Simulation summary

| Compound | Symmetry | System | Method | Remark | Result |
|---|---|---|---|---|---|
| monoclinic B4C(010) deposited on monoclinic YNbO4(010) | - | - | r²SCAN+rVV10 with HSE06 band edges | - | valence band lineup (B4C measured from YNbO4) 2.67 eV; conduction band lineup (B4C measured from YNbO4) 1.27 eV |
| MgTiCuZn | F-43m | +3% biaxial strain in the (110) plane | r²SCAN | - | density 5.313 g/cm3; average nearest-neighbor distance 2.689 Å; distance from zinc to the closest atom in its first coordination shell 2.697 Å; maximum distance from Zn to its first-shell neighbors 2.771 Å; lattice strain perpendicular to the (110) planes -1.628 % |
| chalcopyrite ZnGeP2 | I-42d | - | HSE06 with spin–orbit coupling | - | intrinsic Seebeck coefficient at 900 K with DOS scattering 100 uV/K |
| VMo4Si3 | I4/mcm | - | r²SCAN | - | bulk elastic modulus 250 GPa |
| Ga2 La1 Sn1 | P4/mmm | - | r²SCAN | - | La-site Vzz -3.50 ×10²¹ V/m²; η of the EFG at La 0.00; La quadrupolar coupling magnitude 17.4 MHz; highest La NQR frequency 3.73 MHz; Ga-site Vzz 6.23 ×10²¹ V/m²; η of the EFG at Ga 0.27 |
| Ba3 Mo1 O6 | P2_1/c | - | r²SCAN | - | formation enthalpy -2.79 eV/atom |
| Fm-3m Co2FeAl(100) on Fd-3m C(100) | - | - | r²SCAN+rVV10 | - | shortest interatomic distance across the interface 1.85 Å |
| Ba1 Bi12 Ir4 | Im-3 | - | r²SCAN+rVV10 | - | avg. Bader charge (Ba) 1.24 e; avg. Bader charge (Ir) -0.85 e; avg. Bader charge (Bi) 0.18 e |
| Cu2 Mg1 S1 Se3 Si1 | Cm | vacant sulfur site (VS), at the allowed chemical potentials that minimize its formation energy | r²SCAN with HSE06 band edges | - | midgap formation energy 2.34 eV |
| Zr3B4 | Immm | - | r²SCAN | - | mean atomic volume 12.1 Å^3/atom |
| amorphous Sc0.5Ti0.5O1.27N0.32 on monolayer WS2 | - | - | dielectric-dependent PBE0 | a learned potential made the glass; this method failed its lab check | computed insulator bandgap Eg 4.006 eV |
| tetragonal CdAs2(110)/tetragonal SnO2(101) interface | - | - | r²SCAN+rVV10 | - | work of separation 0.776 J m-2; shortest interatomic distance across the interface 2.24 Å; interfacial dipole shift -1.21 eV |
| Bi2 Ca2 Pd3 | C2/m | - | r²SCAN | - | interband ε2 at 0.5 eV 34; interband ε2 at 0.75 eV 37; interband ε2 at 1 eV 32; interband ε2 at 1.25 eV 20; interband ε2 at 1.5 eV 15; interband ε2 at 2 eV 13 |
| Pt5 W1 | R32 | - | LDA | - | average DOS within approximately ±0.4 eV of the Fermi level 0.879 states/eV per atom |
| As4 Sc5 Se1 | I4/m | - | SOGGA | - | average DOS within approximately ±0.2 eV of the Fermi level 0.219 states/eV per atom |
| La6 Mg2 N1 | Fm-3m | - | r²SCAN | - | La atomic magnetic moment μ(La) 0.06 Bohr magnetons; N atomic magnetic moment μ(N) 0.05 Bohr magnetons |